Sb2Te3 in Pnma was studied in r²SCAN+D4, where its ρ equals 6.41 g/cm3, its E_compound − E_competing phases equals 115 meV per atom and its total DOS at the Fermi energy equals 0.23 per eV per atom. Experiment gives Sb2Te3 (tetradymite, R-3m) a density of 6.44 g/cm³.
Within DFT (r2SCAN), tetragonal Ni2YSiP in I4mm, No. 107 is found to have a ρ of 6.17 g/cm3, an E_compound − E_competing phases of 49 meV per atom, a cohesive energy per atom of 5.31 eV atom⁻¹ and a total DOS at the Fermi energy of 0.39 per eV per atom.
Within r²SCAN+rVV10, monoclinic WTa5Te4 in C2/m, No. 12 (spin-paired calculation) is found to have a ρ of 11.89 g/cm3, a cohesive energy per atom of 6.27 eV atom⁻¹ and a total DOS at the Fermi energy of 0.427 per eV per atom.
triclinic Ag4BaS3 in P-1, No. 2 was studied in r²SCAN+rVV10, where its ρ equals 6.00 g/cm3 and its cohesive energy per atom equals 3.69 eV atom⁻¹.
Within DFT (r2SCAN), monoclinic GaSr2GeN in P21/m, No. 11 is found to have a ρ of 4.72 g/cm3, an E_compound − E_competing phases of -57 meV per atom and a cohesive energy per atom of 3.83 eV atom⁻¹.
rhombohedral Bi2CaNa4 in R-3m, No. 166 was studied in r²SCAN+rVV10, where its ρ equals 4.41 g/cm3, its E_compound − E_competing phases equals 33 meV per atom and its cohesive energy per atom equals 2.30 eV atom⁻¹.
Within DFT-PBE, tetragonal potassium hexabromoplatinate (K2PtBr6) in P4/mnc, No. 128 is found to have a ρ of 4.23 g/cm3, an E_compound − E_competing phases of -74 meV per atom and a cohesive energy per atom of 2.73 eV atom⁻¹. Experiment gives K2PtBr6 (Fm-3m) a density of 4.66 g/cm³ (297 K).
Within DFT (r2SCAN), orthorhombic ZrCdRbF7 in Cmcm, No. 63 is found to have a ρ of 4.35 g/cm3, an E_compound − E_competing phases of 2 meV per atom and a cohesive energy per atom of 4.80 eV atom⁻¹.
Within DFT-PBEsol, tetragonal Al2Ni2Ca in I4/mmm, No. 139 is found to have a ρ of 4.32 g/cm3 and a total DOS at the Fermi energy of 0.56 per eV per atom.
Within DFT (r2SCAN), monoclinic Cs2PoSeS in Cc, No. 9 is found to have a ρ of 5.05 g/cm3, an E_compound − E_competing phases of 18 meV per atom and a cohesive energy per atom of 2.80 eV atom⁻¹.
Within DFT (r2SCAN), chalcopyrite SnBeAs2 is found to have a ρ of 5.18 g/cm3, an E_compound − E_competing phases of -73 meV per atom and a cohesive energy per atom of 3.45 eV atom⁻¹.
CH3Cl in Cmc21 was studied in r²SCAN+rVV10, where its ρ equals 1.50 g/cm3, its E_compound − E_competing phases equals 65 meV per atom and its cohesive energy per atom equals 3.52 eV atom⁻¹.